First-principles data

r²SCAN run on YMg₃Cu₃ (space group P6₃/m) finished: energy above hull = 59 meV/atom, cohesive energy = 3.10 eV/atom, states at Fermi level = 0.44 per eV per atom, unenhanced Sommerfeld coefficient = 7.21 mJ/(mol K²), density = 4.53 g/cm³
r²SCAN run on Ba₃InRuIrO₉ (space group P6₃mc) finished: vibrational entropy (50 K) = 36 J/(mol K), vibrational entropy (100 K) = 120 J/(mol K), vibrational entropy (200 K) = 268 J/(mol K), vibrational entropy (298 K) = 384 J/(mol K), vibrational entropy (600 K) = 618 J/(mol K), vibrational entropy (1000 K) = 802 J/(mol K)